Calculated properties

At the DFT-LDA level, TiTaNbMn3 (I4/mmm) shows a total spin moment per formula unit of 0.01 μB.

According to DFT (PBEsol), CuCoAl (P-62m) (remark: another spin order may be lower) has a magnetic moment of 0.55 μB per formula unit.

According to r2SCAN meta-GGA, sodium tantalum oxide (NaTaO3) (Fddd) has a total spin moment per formula unit of 0.00 μB.

According to r2SCAN meta-GGA, RaAgO2 (P4/mmm) has a total spin moment of 0.00 μB per formula unit.

At the r2SCAN meta-GGA level, ScIn3O3 (P3) shows a net moment per formula unit of 0.00 μB.

According to LAK, SbFeO3 (Pm) (remark: not the ground state) has a net magnetic moment of 5.01 μB per formula unit.

According to DFT (PBEsol), YRu2P2 (I4/mmm) has a total spin moment per formula unit of 0.00 μB.

According to r2SCAN meta-GGA, CaRhSb (P2_13) has a total magnetic moment per formula unit of 0.00 μ_B.

According to r2SCAN meta-GGA, Sc6CoCu5 (Immm) has a total magnetic moment of 0.00 μB per formula unit.

According to r2SCAN meta-GGA, W5ReC6 (P-62m) has a total spin moment of 0.00 μB per formula unit.

At the r2SCAN meta-GGA level, TlV4Se6S2 (Cm) (remark: the magnetic order is undecided) shows a magnetic moment of 5.05 μB per formula unit.

At the r2SCAN meta-GGA level, SrNiAg (I4/mmm) shows a total spin moment per formula unit of 0.00 μB.

According to r2SCAN meta-GGA, Zr2Nb2C3 (C2/m) has a net magnetic moment of 0.00 μB/formula unit.

At the HSE06 hybrid DFT level, Mn2GeSe4 (I-42m) (remark: not the ground state) shows a net moment per formula unit of 10.00 μB.

According to r2SCAN meta-GGA, Mn3GaAs2 (Cmcm) (remark: the magnetic order is undecided) has a total magnetic moment per formula unit of 0.00 μ_B.

At the r²SCAN+rVV10 level, Tl5Nb4Se8 (Pm) shows a total moment μ_tot of 0.00 μB per formula unit.